Computed values

According to r²SCAN+rVV10, silicon boron oxynitride glass (B/(Si+B) = 0.34, N/(N+O) = 0.59) (remark: a learned potential made the glass) has a specific heat capacity in the harmonic approximation at 500 K of 1.04 J/(g K) and a specific heat capacity in the harmonic approximation at 600 K of 1.12 J/(g K).

According to r²SCAN+rVV10, non-crystalline 57.1HfO₂–23.8Nb₂O₅–12.2La₂O₃–6.8SiO₂ (mol%) (remark: a learned potential made the glass) has a specific heat capacity in the harmonic approximation at 500 K of 0.409 J/(g K) and a specific heat capacity in the harmonic approximation at 600 K of 0.423 J/(g K).

According to r²SCAN+rVV10, amorphous Si58C19H16O7 at 2.292 g/cm³ (remark: a learned potential made the glass) has a specific heat capacity in the harmonic approximation at 500 K of 1.01 J/(g K) and a specific heat capacity in the harmonic approximation at 600 K of 1.06 J/(g K).

At the r²SCAN+rVV10 level, Al0.45Si0.28Sr0.27O1.505 glass (remark: a learned potential made the glass) shows a specific heat capacity in the harmonic approximation at 100 K of 0.247 J/(g K), a specific heat capacity in the harmonic approximation at 150 K of 0.370 J/(g K), a specific heat capacity in the harmonic approximation at 200 K of 0.471 J/(g K), a specific heat capacity in the harmonic approximation at 250 K of 0.552 J/(g K), a specific heat capacity in the harmonic approximation at 300 K of 0.617 J/(g K) and a specific heat capacity in the harmonic approximation at 400 K of 0.711 J/(g K).

According to r2SCAN, non-crystalline Fe0.56Co0.27B0.17 (remark: a learned potential made the glass) has a specific heat capacity in the harmonic approximation at 100 K of 0.235 J/(g K), a specific heat capacity in the harmonic approximation at 150 K of 0.330 J/(g K), a specific heat capacity in the harmonic approximation at 200 K of 0.386 J/(g K), a specific heat capacity in the harmonic approximation at 250 K of 0.420 J/(g K), a specific heat capacity in the harmonic approximation at 300 K of 0.443 J/(g K) and a specific heat capacity in the harmonic approximation at 400 K of 0.468 J/(g K).

At the r²SCAN+rVV10 level, amorphous Si50Li25Sr25 oxide (remark: a learned potential made the glass) shows a specific heat capacity in the harmonic approximation at 500 K of 0.825 J/(g K) and a specific heat capacity in the harmonic approximation at 600 K of 0.867 J/(g K).

At the r²SCAN+rVV10 level, Ge0.18Si0.3Te0.36Se0.16 glass (remark: a learned potential made the glass) shows a specific heat capacity in the harmonic approximation at 500 K of 0.301 J/(g K) and a specific heat capacity in the harmonic approximation at 600 K of 0.304 J/(g K).

According to r2SCAN, non-crystalline Co0.77Ta0.14P0.09 (remark: a learned potential made the glass; some cells are partly ordered) has a specific heat capacity in the harmonic approximation at 100 K of 0.188 J/(g K), a specific heat capacity in the harmonic approximation at 150 K of 0.250 J/(g K), a specific heat capacity in the harmonic approximation at 200 K of 0.282 J/(g K), a specific heat capacity in the harmonic approximation at 250 K of 0.301 J/(g K), a specific heat capacity in the harmonic approximation at 300 K of 0.311 J/(g K) and a specific heat capacity in the harmonic approximation at 400 K of 0.323 J/(g K).

At the r²SCAN+rVV10 level, Si-C-H glass (36 at.% C and 21 at.% H, balance Si, mass density 2.448 g cm⁻³) (remark: a learned potential made the glass) shows a specific heat capacity in the harmonic approximation at 500 K of 1.11 J/(g K) and a specific heat capacity in the harmonic approximation at 600 K of 1.20 J/(g K).

According to r²SCAN+rVV10, amorphous Si51B49 oxide (remark: a learned potential made the glass; the cells have voids) has a specific heat capacity in the harmonic approximation at 100 K of 0.298 J/(g K), a specific heat capacity in the harmonic approximation at 150 K of 0.447 J/(g K), a specific heat capacity in the harmonic approximation at 200 K of 0.577 J/(g K), a specific heat capacity in the harmonic approximation at 250 K of 0.692 J/(g K), a specific heat capacity in the harmonic approximation at 300 K of 0.792 J/(g K) and a specific heat capacity in the harmonic approximation at 400 K of 0.952 J/(g K).

According to r²SCAN+rVV10, amorphous Si oxynitride with 76% N (remark: a learned potential made the glass) has a specific heat capacity in the harmonic approximation at 100 K of 0.170 J/(g K), a specific heat capacity in the harmonic approximation at 150 K of 0.321 J/(g K), a specific heat capacity in the harmonic approximation at 200 K of 0.461 J/(g K), a specific heat capacity in the harmonic approximation at 250 K of 0.586 J/(g K), a specific heat capacity in the harmonic approximation at 300 K of 0.691 J/(g K) and a specific heat capacity in the harmonic approximation at 400 K of 0.851 J/(g K).

At the r²SCAN+rVV10 level, aluminum boron silicon oxynitride glass (B/(Al+B+Si) = 0.32, Si/(Al+B+Si) = 0.29, N/(N+O) = 0.49) (remark: a learned potential made the glass) shows a specific heat capacity in the harmonic approximation at 500 K of 1.06 J/(g K) and a specific heat capacity in the harmonic approximation at 600 K of 1.13 J/(g K).

According to r²SCAN+rVV10, Ge0.31Si0.35Se0.34 glass (remark: a learned potential made the glass) has a specific heat capacity in the harmonic approximation at 500 K of 0.404 J/(g K) and a specific heat capacity in the harmonic approximation at 600 K of 0.409 J/(g K).

At the r2SCAN level, amorphous Ni48Zr27P25 (remark: a learned potential made the glass) shows a specific heat capacity in the harmonic approximation at 100 K of 0.222 J/(g K), a specific heat capacity in the harmonic approximation at 150 K of 0.296 J/(g K), a specific heat capacity in the harmonic approximation at 200 K of 0.336 J/(g K), a specific heat capacity in the harmonic approximation at 250 K of 0.360 J/(g K), a specific heat capacity in the harmonic approximation at 300 K of 0.374 J/(g K) and a specific heat capacity in the harmonic approximation at 400 K of 0.390 J/(g K).

At the r²SCAN+rVV10 level, In0.11Si0.21Te0.68 glass (remark: a learned potential made the glass) shows a specific heat capacity in the harmonic approximation at 100 K of 0.170 J/(g K), a specific heat capacity in the harmonic approximation at 150 K of 0.196 J/(g K), a specific heat capacity in the harmonic approximation at 200 K of 0.210 J/(g K), a specific heat capacity in the harmonic approximation at 250 K of 0.218 J/(g K), a specific heat capacity in the harmonic approximation at 300 K of 0.223 J/(g K) and a specific heat capacity in the harmonic approximation at 400 K of 0.229 J/(g K).

At the r²SCAN+rVV10 level, As0.39Sb0.24Se0.37 glass (remark: a learned potential made the glass) shows a specific heat capacity in the harmonic approximation at 500 K of 0.280 J/(g K) and a specific heat capacity in the harmonic approximation at 600 K of 0.281 J/(g K).

According to r²SCAN+rVV10, amorphous C95H5 at 3.254 g/cm³ (remark: a learned potential made the glass; the glass is under strong stress) has a specific heat capacity in the harmonic approximation at 500 K of 1.20 J/(g K) and a specific heat capacity in the harmonic approximation at 600 K of 1.40 J/(g K).

At the r²SCAN+rVV10 level, Si–C–N glass (64 at.% Si, 10 at.% C and 26 at.% N, mass density 2.445 g cm⁻³) (remark: a learned potential made the glass) shows a specific heat capacity in the harmonic approximation at 500 K of 0.921 J/(g K) and a specific heat capacity in the harmonic approximation at 600 K of 0.966 J/(g K).

According to r2SCAN, amorphous Cu67W33 (remark: a learned potential made the glass; the alloy has partly unmixed; some cells are partly ordered) has a specific heat capacity in the harmonic approximation at 500 K of 0.237 J/(g K) and a specific heat capacity in the harmonic approximation at 600 K of 0.238 J/(g K).

According to r²SCAN+rVV10, Sb0.13Te0.37Se0.23S0.27 glass (remark: a learned potential made the glass) has a specific heat capacity in the harmonic approximation at 100 K of 0.203 J/(g K), a specific heat capacity in the harmonic approximation at 150 K of 0.235 J/(g K), a specific heat capacity in the harmonic approximation at 200 K of 0.251 J/(g K), a specific heat capacity in the harmonic approximation at 250 K of 0.259 J/(g K), a specific heat capacity in the harmonic approximation at 300 K of 0.264 J/(g K) and a specific heat capacity in the harmonic approximation at 400 K of 0.270 J/(g K).

At the r²SCAN+rVV10 level, Ge0.08Sb0.09Te0.83 glass (remark: a learned potential made the glass) shows a specific heat capacity in the harmonic approximation at 100 K of 0.171 J/(g K), a specific heat capacity in the harmonic approximation at 150 K of 0.187 J/(g K), a specific heat capacity in the harmonic approximation at 200 K of 0.194 J/(g K), a specific heat capacity in the harmonic approximation at 250 K of 0.197 J/(g K), a specific heat capacity in the harmonic approximation at 300 K of 0.199 J/(g K) and a specific heat capacity in the harmonic approximation at 400 K of 0.201 J/(g K).

According to r²SCAN+rVV10, amorphous Hf60Al40 oxynitride with 50% N (remark: a learned potential made the glass) has a specific heat capacity in the harmonic approximation at 500 K of 0.379 J/(g K) and a specific heat capacity in the harmonic approximation at 600 K of 0.395 J/(g K).

At the r2SCAN level, amorphous Fe62B21Si10Mo7 (remark: a learned potential made the glass) shows a specific heat capacity in the harmonic approximation at 100 K of 0.226 J/(g K), a specific heat capacity in the harmonic approximation at 150 K of 0.324 J/(g K), a specific heat capacity in the harmonic approximation at 200 K of 0.386 J/(g K), a specific heat capacity in the harmonic approximation at 250 K of 0.426 J/(g K), a specific heat capacity in the harmonic approximation at 300 K of 0.453 J/(g K) and a specific heat capacity in the harmonic approximation at 400 K of 0.484 J/(g K).

According to r²SCAN+rVV10, non-crystalline 81ZrO₂–19Al₂O₃ (mol%) (remark: a learned potential made the glass) has a specific heat capacity in the harmonic approximation at 100 K of 0.182 J/(g K), a specific heat capacity in the harmonic approximation at 150 K of 0.297 J/(g K), a specific heat capacity in the harmonic approximation at 200 K of 0.390 J/(g K), a specific heat capacity in the harmonic approximation at 250 K of 0.461 J/(g K), a specific heat capacity in the harmonic approximation at 300 K of 0.514 J/(g K) and a specific heat capacity in the harmonic approximation at 400 K of 0.582 J/(g K).